{"compound": "ordered Mg0.25Hg0.75Se", "space_group": "Pc, #7", "method": "PBEsol", "cell volume V [Å³]": 452.5, "number of atoms in the cell": 16, "volume per atom [Å³]": 28.28}